Crystal & Symmetry & Method & Result \\
\hline
Co2Pd2SiGe & P3m1 & GGA-PBEsol & cell volume V 76.23 Å³; number of formula units Z 1; volume per atom 12.71 Å³ \\
rhombohedral ScGa$_{2}$AlO$_{6}$ & R3 & GGA-PBE & volume of the conventional unit cell (hexagonal axes) 305.1 Å³; number of formula units Z 3 \\
orthorhombic KAlS$_{2}$ & Ama2 & HSE & volume of the unit cell 486.7 Å³; number of atoms in the cell 16; volume per atom 30.42 Å³ \\
rhombohedral InGaSe$_{2}$ & R3m & vdW-DF-cx & unit-cell volume (hexagonal axes) 329.5 Å³; number of formula units Z 3 \\
orthorhombic In$_{3}$GaAlP$_{5}$ & Imm2 & PET-OMAD-S (machine-learned potential) & conventional cell volume 464.7 Å³; number of formula units Z 2; volume per atom 23.24 Å³ \\
orthorhombic CaVO$_{3}$F & Pnma & r²SCAN & unit cell volume (24 atoms) 289.9 Å³ \\
orthorhombic AgFePt$_{2}$O$_{6}$ & Cmmm & r2SCAN+U & volume of the conventional unit cell 231.6 Å³; number of formula units Z 2 \\
trigonal HfSi$_{3}$C$_{4}$ & P3m1 & PET-OMAD-S (machine-learned potential) & unit-cell volume 186.3 Å³; number of formula units Z 2; volume per atom 11.64 Å³ \\
trigonal InAl$_{2}$Sb$_{3}$ & P3m1 & LAK & unit cell volume (6 atoms) 197.3 Å³; volume per atom 32.88 Å³ \\
monoclinic Pd$_{2}$Sb$_{2}$TeSe & P2$_{1}$ & PET-MAD-S 1.6 (machine-learned potential) & unit cell volume (12 atoms) 276.0 Å³ \\
hexagonal Ti$_{4}$Cu$_{3}$ & P6/mmm & r²SCAN & unit-cell volume (Z = 1) 100.9 Å³; volume per atom 14.41 Å³ \\
orthorhombic TiWAl$_{2}$Co$_{2}$ & C222$_{1}$ & PET-OMat-S (machine-learned potential) & unit cell volume 320.1 Å³; number of atoms in the cell 24 \\
ZrCu2P2 & P-3m1 & GGA-PBEsol & volume of the conventional unit cell 75.00 Å³; number of formula units Z 1 \\
rhombohedral YGaO$_{3}$ & R$\bar{3}$c & GGA-PBEsol & unit-cell volume (hexagonal axes) 327.9 Å³; number of atoms in the cell 30; volume per atom 10.93 Å³ \\
orthorhombic B$_{3}$PAs$_{2}$ & Imm2 & GFN1-xTB (tight binding) & volume of the unit cell (12 atoms) 152.2 Å³ \\
In4Se3S & P3m1 & PET-OMat-S+D3(BJ) (machine-learned potential) & conventional cell volume (8 atoms) 228.2 Å³ \\